Y8GaP3Se4 [R-3m] was studied in r2SCAN meta-GGA, where its energy above hull equals 18 meV/atom, its cohesive energy equals 5.38 eV/atom, its states at Fermi level equals 0.27 per eV per atom, its unenhanced Sommerfeld coefficient equals 10.2 mJ/(mol K²) and its density equals 5.16 g/cm³.
Within r2SCAN meta-GGA, RuPtP [F-43m] is found to have an energy above hull of 30 meV/atom, a cohesive energy of 5.66 eV/atom, a states at Fermi level of 0.32 per eV per atom, an unenhanced Sommerfeld coefficient of 2.25 mJ/(mol K²), a density of 12.57 g/cm³ and a formation energy with spin-orbit coupling of -0.524 eV/atom.
TiAuZn [P-6m2] was studied in r2SCAN meta-GGA, where its energy above hull equals 50 meV/atom, its cohesive energy equals 3.54 eV/atom, its states at Fermi level equals 0.58 per eV per atom, its unenhanced Sommerfeld coefficient equals 4.08 mJ/(mol K²), its density equals 10.65 g/cm³ and its formation energy with spin-orbit coupling equals -0.379 eV/atom.
NbNiB [C2/m] was studied in r2SCAN meta-GGA, where its energy above hull equals 26 meV/atom, its cohesive energy equals 6.35 eV/atom, its states at Fermi level equals 0.40 per eV per atom, its unenhanced Sommerfeld coefficient equals 2.82 mJ/(mol K²) and its density equals 8.18 g/cm³.